| Compound | Space group | System | Functional | Remark | Result |
|---|---|---|---|---|---|
| orthorhombic AlSr$_2$Zn$_5$ | Cmcm | - | r²SCAN | - | absorption of a small sphere in water (400 to 700 nm) 23 μm²/μm³; absorption of a small sphere in water (700 to 1350 nm) 4.3 μm²/μm³ |
| PtNiCu2 | I-4m2 | - | r²SCAN | - | calculated band gap 0.00 eV |
| tetragonal Ce$_4$CuIn$_3$ | P4/mmm | - | GGA-PBEsol | - | energy of formation -0.26 eV/atom |
| trigonal AlAs$_2$In | P3m1 | -2% (11$\bar{2}$0) biaxial strain | DD-RSH-CAM | - | calculated smallest direct gap 1.431 eV |
| trigonal Ge$_7$Nb$_{10}$ (11$\bar{2}$0) | P$\bar{3}$1m | - | r²SCAN | - | work function 4.56 eV |
| orthorhombic FO$_7$Ta$_3$ | Cmmm | - | r2SCAN+D4 | - | calculated band gap 2.79 eV |
| C22H34Cu2I2O4S4 | C2/m | H vacancy, site 8j at 0.19 0.2 0.02 | r2SCAN+rVV10 with HSE06 band edges | - | emission width at 300 K (hole capture at charge -1) 0.75 eV |
| MgNiZn11 | C2/m | - | r²SCAN | - | interband ε2 (0.5 eV) 124; interband ε2 (0.75 eV) 92; interband ε2 (1 eV) 57; interband ε2 (1.25 eV) 41; interband ε2 (1.5 eV) 36; interband ε2 (2 eV) 25 |
| BaCaO2 | Pnma | - | r2SCAN shifted to the HSE06 gap | - | onset of direct absorption at 1 per μm 4.96 eV; calculated onset above band gap 0.69 eV; onset of direct absorption at 10 per μm 5.30 eV; direct absorption at 589 nm 0.00 per μm; efficiency of an ideal solar cell 0.5 μm thick by direct absorption 0.0 % |
| monoclinic Mg$_2$NiO$_3$ | C2/m | - | r2SCAN+U | - | bulk modulus 181 GPa |
| Co2 Gd1 Ge2 | I4/mmm | recoil-free γ-ray resonance absorption by gadolinium-155 | r²SCAN | - | isomer shift against a source in SmPd3 (Gd) 0.55 mm/s; quadrupole coupling (Gd) -1.99 mm/s; field gradient Vzz (Gd) -4.53 ×10²¹ V/m²; field gradient's asymmetry (Gd) 0.00 |
| chalcopyrite AlGaP$_2$ | - | - | r2SCAN+SOC | - | undoped Seebeck coefficient with scattering by density of states (900 K) -478 μV/K |
| BaSr2(AsO4)2 | R-3m | - | r²SCAN | - | volume 14.4 Å³/atom |
| rhombohedral CsO$_3$RbSn$_2$ | R$\bar{3}$m | under 3 GPa pressure | WC | - | calculated band gap 0.76 eV |
| monoclinic Cs$_3$PmPr$_2$S$_6$ | C2/m | Pm$_\text{Pr}$ defect, optimal growth conditions for forming the defect | r2SCAN+rVV10 with HSE06 band edges | - | formation energy with Fermi level in mid gap 0.00 eV |
| monoclinic CdHg$_4$SnTe$_8$Zn$_2$ | Cm | - | r²SCAN | doubtful | hole mass (harmonic mean over directions) 0.231 m_e |
| BiSeBr | Pnma | - | r2SCAN+D4 | - | energy of formation -0.63 eV/atom |
| Ga6TeSSe | Cm | - | PET-OMat-S (machine-learned potential) | - | volume 23.4 Å³/atom |
| rhombohedral N$_2$NbTi$_4$ | R$\bar{3}$m | - | r²SCAN | - | interband ε2 (3 eV) 16; interband ε2 (5 eV) 9.5 |
| Y10Si3Sb3 | P-62m | - | r²SCAN | - | plasma frequency 2.26 eV; rms Fermi velocity 2.93 ×10⁵ m/s; resistivity times mean free path 29.6 ×10⁻¹⁶ Ω m²; lowest plasma frequency 2.19 eV; highest plasma frequency 2.41 eV; resistivity times mean free path along best axis 27.0 ×10⁻¹⁶ Ω m² |
| zinc metaborate | C2/c | - | r²SCAN | - | volume 8.0 Å³/atom |
| La5AgTe4 | Immm | - | r2SCAN+rVV10 | - | states at the Fermi level 0.64 per eV per atom |
| orthorhombic Ge$_3$Sc (001) | Cmcm | 5.7 Å thick layer | HSE | doubtful: it includes the strain energy of another functional's geometry | surface energy 1.17 J/m2 |
| Sc6InGa | P4/mmm | - | r²SCAN | - | electrons per atom (filled shells, Ga 4s) 1.3; band centre from the Fermi level (filled shells, Ga 4s) -6.36 eV; electrons per atom (filled shells, Ga 4p) 2.9; band centre from the Fermi level (filled shells, Ga 4p) -1.89 eV |
| CsNa2TaSe3O | Cm | at 1 GPa | evGW0@r2SCAN | - | calculated smallest direct gap 4.800 eV |
| monoclinic Ag$_2$Ga$_2$Se$_3$Te | C2 | hole carriers | HSE06+SOC | - | Seebeck coefficient at 900 K (doping 1e+18 per cm³) 647 μV/K; Seebeck coefficient at 900 K (doping 1e+19 per cm³) 450 μV/K; Seebeck coefficient at 900 K (doping 1e+20 per cm³) 266 μV/K; Seebeck coefficient at 900 K (doping 1e+21 per cm³) 120 μV/K |
| tetragonal CuPd$_2$V (110) | P4/mmm | 5.8 Å thick layer | LDA | - | density of states within about 0.2 eV of the Fermi level 0.963 states/eV per atom |
| monoclinic AlSc$_3$Se$_4$Te$_2$ | C2 | - | GGA-PBEsol | - | mean distance from Sc to its 6 nearest neighbours 2.739 Å; mean distance from Al to its 6 nearest neighbours 2.644 Å |
| CaCrO4 | Cmcm | holes | r2SCAN+SOC | - | Seebeck coefficient at 600 K (doping 1e+18 per cm³) 769 μV/K; Seebeck coefficient at 600 K (doping 1e+19 per cm³) 571 μV/K; Seebeck coefficient at 600 K (doping 1e+20 per cm³) 373 μV/K; Seebeck coefficient at 600 K (doping 1e+21 per cm³) 179 μV/K |
| rhombohedral Au$_3$Ir$_3$La$_8$Rh | R$\bar{3}$m | - | r²SCAN | - | states at the Fermi level 0.46 per eV per atom |
| orthorhombic BrCl$_3$CsRe | Ama2 | - | r2SCAN+SOC | - | valence spin splitting 5 meV; valence spin splitting coefficient α 0.05 eV Å; conduction spin splitting 0.00 meV |
| orthorhombic Pt$_{15}$Se$_{16}$W | Fmm2 | - | HSE | - | calculated band gap 0.45 eV |